Simulation summary

1. TlAlPAs (R3m): r2SCAN+D3(BJ)-ATM unit-cell volume (hexagonal axes) 595.7 Å³, number of atoms in the cell 24, volume per atom 24.82 Å³
2. Be2Zn4Se2TeS3 (Cm): r2SCAN volume of the conventional unit cell (24 atoms) 484.5 Å³
3. Ni$_{20}$Ca$_7$H$_{23}$ (Cmmm): r2SCAN unit-cell volume 905.0 Å³, number of formula units Z 2
4. Y4NS3 (Cmmm): HSE06 volume of the conventional unit cell (16 atoms) 309.6 Å³, volume per atom 19.35 Å³
5. zinc-blende gallium arsenide: PBEsol cell volume V (Z = 4) 181.2 Å³
6. Ir$_6$VSc (P4/mmm): r2SCAN unit cell volume (Z = 1) 116.1 Å³, volume per atom 14.51 Å³
7. RbMgAlF6 (F-43m): r2SCAN0 volume of the conventional unit cell 456.5 Å³, number of formula units Z 4
8. MnCoAl (P4/nmm): N12 unit cell volume 67.14 Å³, number of formula units Z 2, volume per atom 11.19 Å³
9. TlLa$_3$ (Pm$\bar{3}$m): r2SCAN unit cell volume (4 atoms) 130.9 Å³, volume per atom 32.72 Å³
10. Hf$_6$ScLu$_7$N$_{14}$ (P1): r2SCAN unit cell volume (28 atoms) 343.8 Å³
11. Ga5N2PAs2 (R3m): r2SCAN cell volume (hexagonal axes, 30 atoms) 524.2 Å³
12. PaNaOSe$_2$ (Cmcm): r2SCAN unit-cell volume 456.8 Å³, number of formula units Z 4
13. Ni$_2$CaSi (P6$_3$/mmc): r2SCAN unit cell volume (Z = 2) 133.8 Å³
14. Co$_2$Fe$_3$ (I4/mmm): MEAM (force field) unit-cell volume (10 atoms) 116.6 Å³, volume per atom 11.66 Å³
15. ZrMnCuS$_4$ (Imma): r2SCAN cell volume (28 atoms) 538.2 Å³
16. Tl2TeBr6 (P4/mnc): r2SCAN unit cell volume 609.8 Å³, number of formula units Z 2
17. Cu$_3$V$_2$ (I4/mmm): r2SCAN unit cell volume 121.6 Å³, number of atoms in the cell 10, volume per atom 12.16 Å³
18. Mo3WS8 (Imm2): LDA conventional cell volume 405.4 Å³, number of atoms in the cell 24
19. Ga$_8$P$_2$As$_3$Sb$_3$ (P3m1): MACE-MPA-0 (machine-learned potential) unit-cell volume 404.2 Å³, number of atoms in the cell 16
20. LuTaO4 (P4/nbm): r2SCANh volume of the unit cell 139.2 Å³, number of formula units Z 2, volume per atom 11.60 Å³
21. MnLa$_2$CdO$_6$ (R$\bar{3}$): r2SCAN+rVV10 unit cell volume (hexagonal axes) 382.8 Å³, number of formula units Z 3
22. Cs2TlNiO4 (I-4): r2SCAN+U cell volume V 316.0 Å³, number of formula units Z 2
23. Al$_2$NP (Pmc2$_1$): WC volume of the conventional unit cell 118.2 Å³, number of formula units Z 2
24. SnZn$_2$Co (P4$_2$/mnm): r2SCAN+rVV10 cell volume V 267.2 Å³, number of formula units Z 4